Simulation summary

With r2SCAN, we obtain for rhombohedral Cs6Ba2CaI12 in R-3 a density of 4.00 g/cm³ and a cohesive energy of 3.09 eV/atom.
With r2SCAN, we obtain for CaNiCuGa in R3m a width of hyperbolic range of 0.18 eV and a mean interband ε2 from 800 to 2500 nm of 10.
Calculations on cubic Ca6HfS8 in Fm-3m with HSE06 yield a magnetic moment of 0.00 μB per atom.
Calculations on monoclinic Ag2Cr3NbS8 in P2/m with r2SCAN yield an energy above hull of 38 meV/atom, a cohesive energy of 4.14 eV/atom and a density of 4.41 g/cm³.
With RPA+ on HSE06's orbitals, we obtain for migration of the F_O–V_O pair in rock-salt MgO (charge state +1) (remark: At the highest saddle the closed shell isn't the lowest electronic state; this method missed its lab check) a migration barrier (in all three dimensions) of 4.37 eV.
With HSE06 with spin–orbit coupling, we obtain for conduction electrons in orthorhombic Bi2TeO6 in Cmce a highest power factor over relaxation time (with a coefficient of at least 100 microvolt per K, 600 K) of 7.0 ×10¹⁰ W/(m K² s) and a highest power factor over relaxation time (with a coefficient of at least 100 microvolt per K, 900 K) of 13 ×10¹⁰ W/(m K² s).
With r²SCAN+U, we obtain for tetragonal KMnCl3 in P4/mbm a magnetic moment of 0.00 μB per atom.
Calculations on triclinic In5SnSb3Te in P1 with r²SCAN+rVV10 yield a formation energy of -0.20 eV per atom.
Calculations on triclinic BiAlBr6 in P-1 with r²SCAN+rVV10 yield an elastic constant (C44) of 8.1 GPa, an elastic constant (C55) of 6.1 GPa, an elastic constant (C66) of 5.3 GPa, an elastic constant (C14) of -0.3 GPa, an elastic constant (C15) of 0.3 GPa and an elastic constant (C16) of -2.3 GPa.
Calculations on Ti5PtZn2 in I4/mmm with r2SCAN yield a plasma frequency of 3.34 eV, a rms Fermi velocity of 2.80 ×10⁵ m/s, a resistivity times mean free path of 13.7 ×10⁻¹⁶ Ω m², a lowest plasma frequency of 1.29 eV, a highest plasma frequency of 3.99 eV and a resistivity times mean free path along best axis of 9.76 ×10⁻¹⁶ Ω m².
Calculations on KNa4CuO2Se in P4/mmm with r2SCAN yield an electron effective mass of 0.68 electron masses.
With r2SCAN, we obtain for Cr3Si-type Mo3Sn (at 300 kelvin) a cubic forces at classical thermal displacements percent of harmonic of 11, a four phonon percent of heat carrying phonons scattering of 3 and a tunnelling percent of conductivity of 2.
With r2SCAN, we obtain for tetragonal Cr5B4 in P42/mmc (remark: the magnetic order is undecided) a magnetic moment of 0.08 μB per atom.
With r²SCAN+rVV10, we obtain for Fm-3m strontium chloride (111) on Fd-3m silicon(111) a shortest distance across of 2.28 Å.
Calculations on hexagonal LuRu3B2 in P6/mmm with r2SCAN yield a permittivity at 633 nm (ε1) of -2.7 and a permittivity at 633 nm (ε2) of 16.
With r2SCAN, we obtain for the (010) facet of monoclinic TiNb2C3 in C2/m (TiNbC2 termination above Nb2C2) a tensile surface stress averaged over directions of 0.6 N/m.